DFT results

[r2SCAN+rVV10] GeSeF [C2/m]: bulk modulus = 16 GPa
[HSE06] C10H8MnO6 [C2/c]: computed least direct gap = 3.36 eV
[r²SCAN] intermetallic MgZnGa [C2/m]: field gradient Vzz (Mg) = 0.25 ×10²¹ V/m², field gradient's asymmetry (Mg) = 0.70, quadrupole coupling size (Mg) = 1.18 MHz, highest NQR line (Mg) = 0.329 MHz, field gradient Vzz (Zn) = 3.73 ×10²¹ V/m², field gradient's asymmetry (Zn) = 0.28
[r2SCAN+rVV10] P6/mmm CoSn(0001)/P6_3/mmc BN(0001): shortest distance across = 3.20 Å, interface dipole = 0.78 eV
[r²SCAN] intermetallic Ta2Pd [I4/mmm]: lowest optical phonon at the zone centre (negative if imaginary) = 94.89 cm⁻¹
[r²SCAN] intermetallic SrAg4In [F-43m]: states at the Fermi level = 0.42 per eV per atom
[HSE06] Cd3BeSe4 (cadmium beryllium selenide) [R3m]: lowest optical phonon at the zone centre (negative if imaginary) = 29.83 cm⁻¹
[RPA, on RPBE's structures] ZnSiN2 [Pmc2_1], (010) surface plane, sites: 1: adsorption energy of CO in the RPA = -0.35 eV
[r²SCAN] intermetallic Y5Sn [Cmmm]: bulk modulus = 45 GPa
[AM05] MgZn2SeTe2 [P3m1], tellurium-site iodine (next to 3 Mg and 1 Zn), 1 in 18 (remark: doubtful: it includes the strain energy of another functional's geometry): substitution energy = 0.47 eV
[r²SCAN] intermetallic Pd3AgAu4 [C2/m]: states at the Fermi level per eV per atom of its element (Pd 4d) = 0.44, states at the Fermi level per eV per atom of its element (Ag 4d) = 0.049, states at the Fermi level per eV per atom of its element (Au 5d) = 0.096
[r2SCAN+SOC] BaAl2Se4 (barium aluminum selenide) [Cccm], n-type carriers: Seebeck coefficient at 600 K (doping 1e+18 per cm³) = -529 μV/K, Seebeck coefficient at 600 K (doping 1e+19 per cm³) = -334 μV/K, Seebeck coefficient at 600 K (doping 1e+20 per cm³) = -166 μV/K
[r²SCAN] In4AlSb5 (indium aluminum antimonide) [R3m]: transverse speed of sound in a polycrystal = 2.127 km/s, elastic Debye temperature = 217.7 K
[r2SCAN+rVV10] C9H14N2O6 [P2_1]: formation energy = -0.50 eV/atom
[r²SCAN] YNi3 [R-3m]: absorption of a small sphere in water (400 to 700 nm) = 16 μm²/μm³, absorption of a small sphere in water (700 to 1350 nm) = 4.0 μm²/μm³
[CHGNet 0.3.0+D3(BJ) (machine-learned potential)] BaSnWO6 (barium tin tungsten oxide) [P312]: lowest optical phonon at the zone centre (negative if imaginary) = 84.06 cm⁻¹
[r2SCAN+rVV10] intermetallic MgIn3Bi2 [I4_1/amd]: interband ε2 (0.5 eV) = 108, interband ε2 (0.75 eV) = 76, interband ε2 (1 eV) = 64, interband ε2 (1.25 eV) = 59, interband ε2 (1.5 eV) = 44, interband ε2 (2 eV) = 29
[HSE06+BSE] AgBC4N4 [P-43m], -1.6% uniaxial strain along [001]: binding energy of the lowest direct exciton = 1.915 eV, energy of the lowest bright exciton = 4.318 eV, refractive index at 589 nm with excitons = 1.712
[r2SCAN+rVV10] BaSr2Te3 (barium strontium telluride) [P-3m1]: bulk over shear modulus = 1.64, longitudinal sound speed = 3.59 km/s, transverse sound speed = 2.08 km/s, mean sound speed = 2.31 km/s, Debye temperature = 203 K, minimum lattice thermal conductivity = 0.38 W/(m K)
[r2SCAN+rVV10] K2Tl3InBr6 (potassium thallium indium bromide) [C2/m]: energy above hull = 31 meV/atom, cohesive energy = 2.93 eV/atom, density = 5.01 g/cm³, formation energy with spin-orbit coupling = -1.185 eV/atom
[r2SCAN+rVV10] I4/m Nb5Se4(110)/R-3m BaSiF6(10-10): shortest distance across = 2.35 Å, interface dipole = 0.46 eV
[r²SCAN] Ba4Nb2WO12 [R3m]: mean on site force constant (Ba) = 106 N/m, mean on site force constant (Nb) = 503 N/m, mean on site force constant (W) = 690 N/m, mean on site force constant (O) = 195 N/m
[RPBE] intermetallic In2Bi [P6_3/mmc], (21-30) surface plane: work function = 3.79 eV
[LDA+U] Li2TiN2 (lithium titanium nitride) [P-3m1], -1.2% uniaxial strain along [1-100]: lowest optical phonon at the zone centre (negative if imaginary) = 215.0 cm⁻¹, mean electronic relative permittivity = 8.569, long-wavelength refractive index (mean over directions) = 2.927
[r²SCAN] Tl2P2S6 [Immm] (remark: without LO-TO splitting): highest zone-center phonon = 648 cm-1
[r²SCAN] MgNi2As (magnesium nickel arsenide) [Cmcm]: colour CIELAB (L*) = 75, colour CIELAB (a*) = 7, colour CIELAB (b*) = 6, colour CIELAB (C*) = 9
[r²SCAN] intermetallic RhZn4 [I4/m]: computed band gap = 0.00 eV
[HSE06] beta-Si3N4 [P63/m], +3.38% shear strain between [0001] and [11-20]: lowest optical phonon at the zone centre (negative if imaginary) = 183.1 cm⁻¹
[r²SCAN] Hf5Si3 [P63/mcm]: volume = 18.3 Å³/atom
[r2SCAN+rVV10] In2SbP [I-42d]: elastic constant (C11) = 81.3 GPa, elastic constant (C12) = 44.5 GPa, elastic constant (C13) = 45.1 GPa, elastic constant (C33) = 79.9 GPa, elastic constant (C44) = 37.2 GPa, elastic constant (C66) = 35.9 GPa
[r²SCAN] intermetallic Sc6MgBi2 [P-62m]: mean interband ε2 from 800 to 2500 nm = 25
[r²SCAN] Zr2Pd3Zn [P4mm]: permittivity at 633 nm (ε1) = 9.2, permittivity at 633 nm (ε2) = 17